formula; space group; system; functional; result
Sc₃PdGa₃; No. 12; -; r²SCAN; "closest Pd–Ga contact distance 2.46 Å; shortest Ga–Ga distance 2.52 Å; closest Sc–Ga contact distance 2.86 Å"
HfMoO₄; No. 12; -; r²SCAN; "maximum local magnetic moment 0.36 Bohr magnetons; spontaneous magnetization 0.00 T; energetic preference for ferromagnetism over the lowest-lying alternative ordering -9 meV per magnetic atom"
CdHgTe2; R3m; -; GGA-PBEsol; lowest optical-branch frequency at the BZ center (negative for an imaginary mode) 19.16 cm^-1
sulvanite-type copper tantalum telluride; -; -; an optimally tuned hybrid (PBE-based); "optimally tuned αSR 24.4 %; Wannier function spread (tuning orbital) 3.48 Å²"
ScNiCu₂; No. 119; -; r²SCAN; "Ni quadrupolar coupling magnitude 1.24 MHz; highest Ni NQR frequency 0.620 MHz"
Y₃Zr₂N₄; No. 12; -; r²SCAN; "density 6.09 g/cm^3; formation energy ΔEcp relative to the most competing phases 42 meV/atom; cohesive energy (E_coh) 6.50 eV/atom; density of states at the Fermi level 0.29 per eV per atom"
BaYMnS₄; No. 11; Cs_{Ba} center, substitution level 1/4; PBEsol+DMFT; "largest paramagnetic-state d-shell local moment at long times 3.591 Bohr magnetons; largest instantaneous d-shell magnetic moment 3.758 Bohr magnetons"
TlCr2Br6; P-31m; -; r2SCAN+U+rVV10; "Br-site Vzz -22.8 ×10²¹ V/m²; EFG asymmetry parameter η at the Br site 0.22; Br quadrupolar coupling magnitude 170 MHz; highest Br NQR frequency 85.8 MHz"